Simulation summary

Mg(C2H3O2)2·2H2O (C2/c, no. 15) by r2SCAN+rVV10 -> unit cell volume 727.4 Å³, number of atoms in the cell 84, volume per atom 8.660 Å³
Cl2Cu3O4Sr2 (I4/mmm, no. 139) by MACE-MPA-0 (machine-learned potential) -> unit cell volume (22 atoms) 396.5 Å³
C30H18 (P21/c) by r2SCAN+D3(BJ) -> unit cell volume (96 atoms) 869.3 Å³
copper difluoride (Pnnm, no. 58) by r2SCAN+rVV10 -> unit cell volume 70.20 Å³, number of formula units Z 2, volume per atom 11.70 Å³
HfTi2C (Cmmm) by r2SCAN meta-GGA -> unit cell volume (Z = 2) 124.9 Å³, volume per atom 15.61 Å³
Al2Ga2S5Se (C2, no. 5) by r2SCAN meta-GGA -> unit cell volume 364.5 Å³, number of formula units Z 2, volume per atom 18.22 Å³
KTaO3 (R-3) by GGA-PBE -> unit cell volume (hexagonal axes, Z = 6) 471.0 Å³, volume per atom 15.70 Å³
CaO5Te2 (P21/c, no. 14) by r2SCAN meta-GGA -> unit cell volume (32 atoms) 546.9 Å³
CsAlI4 (I41/a) by GGA-PBE -> unit cell volume (Z = 4) 1289 Å³
CdCsSe3Sm (Cmcm, no. 63) by r2SCANh -> unit cell volume (Z = 4) 789.4 Å³, volume per atom 32.89 Å³
Bi2NbO14SbY4 (C2/m, no. 12) by PW91 -> unit cell volume 627.3 Å³, number of formula units Z 2
AlBNP (P-6m2, no. 187) by PET-MAD-S 1.6+D3(BJ) (machine-learned potential) -> unit cell volume 63.68 Å³, number of formula units Z 1